Calculated properties

Crystal; Space group; System; Functional; Zero phonon line (electron capture at charge +2) [eV]; Relaxation energy (electron capture at charge +2) [eV]; Mean phonon energy (electron capture at charge +2) [meV]; Lower bound on the Huang Rhys factor (electron capture at charge +2); Classical barrier to nonradiative capture (electron capture at charge +2) [eV]
Au3Sb4Y3; I-43d; Y-on-Au antisite; r2SCAN with HSE06 band edges; 0.53; 0.28; 6; 44.4; 0.06